Simulation summary

SnTi2 in P63/mmc, hexagonal by DFT-r2SCAN → formation energy from the elements -0.37 eV atom⁻¹
Al8Mn4Sc in I4/mmm, tetragonal by DFT-r2SCAN (remark: With all its spins parallel, the crystal lies 22 meV per spin above this order in r2SCAN, which is far less than in the model. So its spins don't follow the model, and none of these values can be relied on) → mean-field ordering temperature 1090 K, Curie–Weiss temperature -870 K, bandwidth of the spin-wave dispersion 366 meV, highest magnon speed 130 km s⁻¹
MgTi2O4 in Fd-3m, -3.6% biaxial strain in the (111) plane, other dimensions held by DFT (LDA) → DOS near EF (about ±0.4 eV) 0.524 states/eV per atom
In7Sn2 in P-31m, -0.8% biaxial strain in the (11-20) plane by OFR2 → E_strain 0.600 meV/atom, mean in-plane stress σ∥ (positive = tensile) -0.570 GPa
Mo3GeSi5 in Imm2, (110) surface, 12.2 Å film by DFT (LDA) → WF 4.75 eV
Rb3HCl2 in P-3m1, trigonal by DFT-r2SCAN → r²SCAN energy gap without spin-orbit interaction 3.85 eV
α-copper(I) gallium oxide, chlorine-on-oxygen substitution (ClO), at the defect's most favorable μ limit by r2SCAN with HSE06 band edges → defect formation energy of the +1 charge state for EF at the valence band edge 2.19 eV, defect formation energy of the 0 charge state for EF at the valence band edge 4.57 eV, defect formation energy of the -1 charge state for EF at the valence band edge 7.43 eV
NiFeSb6 in Pn-3, cubic by DFT-r2SCAN → formation energy from the elements -0.08 eV atom⁻¹
Cs2SrCdBiAs in P4/nmm by r2SCAN+rVV10 → magnetic moment 0.00 μB/atom
niobium diboride (10-11) deposited on HgCdTe2 (100) [zincblende (110)] by r2SCAN+rVV10 with HSE06 band edges (remark: this method failed a lab check: a barrier's change between two metals on one substrate) → Schottky barrier Φn -0.361 eV, Schottky barrier Φp 0.794 eV
Al9Mo3Ti4 in P4/mmm, tetragonal, neutral molybdenum vacancy defect (VMo) (site 2 of 2), 32 atoms/cell by vdW-DF-cx → DOS near EF (about ±0.4 eV) 0.667 states/eV per atom
WSnNaCs4O3F9 in P3m1, trigonal by DFT-r2SCAN → bulk modulus 26 GPa
GaNaFr2F6 in R-3m, rhombohedral by r2SCAN shifted to the HSE06 gap → direct absorption onset at α = 1 μm⁻¹ 8.06 eV, calculated offset of the absorption onset above the band gap 0.09 eV, direct absorption onset at α = 10 μm⁻¹ 8.76 eV, direct optical absorption coefficient α at λ = 589 nm 0.00 per μm, ideal solar conversion efficiency of a 0.5 micron thick PV cell without phonon-assisted absorption 0.0 %
SbCl2F5 in P-1, triclinic by r2SCAN+rVV10 → modulus of elasticity in shear 8.7 GPa, Young's modulus 22.4 GPa, negative ratio of transverse to axial strain 0.28, volumetric mass density 3.07 g/cm3, bulk modulus (K) 11.1 GPa, A^U 15
CaZn2Al2 in Fmmm by SOGGA → atomic volume 18.6 A^3/atom
IrCrV14 in Cmmm, orthorhombic by DFT-r2SCAN → magnetic moment at the Cr site -1.06 μB, magnetic moment at the Ir site -0.09 μB